Simulation summary

r2SCAN+rVV10 run on NbAlPtO6 (Pbcn, #60) finished: net magnetic moment per formula unit = 0.00 μB
r2SCAN+rVV10 run on HgB2S4 (P-1, #2) finished: net magnetic moment per formula unit = 0.00 μB
r2SCAN run on AuCuS3 (C2/c, #15) finished: net magnetic moment per formula unit = 0.00 μB
r2SCAN run on SnTh3C (Cmcm, #63) finished: net magnetic moment per formula unit = 0.00 μB
r2SCAN run on Pt12Pd3Ru (P4/mmm, #123) finished: net magnetic moment per formula unit = 5.37 μB
r2SCAN run on Pb4TlPd3Rb (P6/mmm, #191) finished: net magnetic moment per formula unit = 0.00 μB
LDA run on GaRh2V (I4/mmm, #139) finished: net magnetic moment per formula unit = 0.00 μB
PBE+U run on CrTi4Sr5O15 (Cmmm, #65) (remark: another spin order may be lower) finished: net magnetic moment per formula unit = 2.12 μB
r2SCAN+rVV10 run on SnB2O3F2 (P31m, #157) finished: net magnetic moment per formula unit = 0.00 μB
PBEsol run on YZrRu (Pnma) finished: net magnetic moment per formula unit = 0.00 μB
PBEsol run on Ni3Pd5Fe2 (C2/m, #12) (remark: another spin order may be lower) finished: net magnetic moment per formula unit = 9.67 μB
PBE run on Al2Ni9Ta (P4/mmm, #123) finished: net magnetic moment per formula unit = 0.38 μB
r2SCAN run on GeSi4C5 (P21, #4) finished: net magnetic moment per formula unit = 0.00 μB
HSE06 run on La2Sr2O5 (Cmce, #64) finished: net magnetic moment per formula unit = 0.00 μB
r2SCAN+rVV10 run on BiBaCs (Pnma, #62) finished: net magnetic moment per formula unit = 0.00 μB
PBEsol run on Ag3ReP2 (P-6m2, #187) finished: net magnetic moment per formula unit = 0.00 μB
r2SCAN+rVV10 run on NbTaCCl2 (R3m, #160) finished: net magnetic moment per formula unit = 0.00 μB
r2SCAN+D4 run on GeSe2O6 (P21/c, #14) finished: net magnetic moment per formula unit = 0.00 μB
PBE run on cubic zirconium monoxide finished: net magnetic moment per formula unit = 0.00 μB
r2SCAN run on MnFe5Ni2 (P42/mmc) (remark: another spin order may be lower) finished: net magnetic moment per formula unit = 19.37 μB
MS1 run on NiPd2 (C2/m, #12) finished: net magnetic moment per formula unit = 1.5 μB
HSE12 run on NiInLi2F8 (Cmmm, #65) (remark: another spin order may be lower) finished: net magnetic moment per formula unit = 1.00 μB
r2SCAN+rVV10 run on Cu2CSe3 (Imma, #74) finished: net magnetic moment per formula unit = 0.00 μB
r2SCAN-L run on CrCo (Pm-3m) (remark: doubtful; another spin order may be lower) finished: net magnetic moment per formula unit = 3.01 μB